TlCuSeO5H [P21/m, no. 11] by r2SCAN meta-GGA -> magnitude of the Cu spin magnetic moment with spin-orbit coupling 0.69 μB
BiAm3Ru4O14 [R-3m] by r2SCAN meta-GGA -> magnitude of the Am spin magnetic moment with spin-orbit coupling 5.00 μB, total spin moment (SOC included) 13.56 μB per formula unit
Re2OCl8 [C2/m] by r2SCAN+rVV10 -> magnitude of the Re spin magnetic moment with spin-orbit coupling 0.67 μB
MnFr3Cl5 [I4/mcm, no. 140] by r2SCAN+U+rVV10 -> magnitude of the Mn spin magnetic moment with spin-orbit coupling 4.30 μB, total spin moment (SOC included) 5.00 μB per formula unit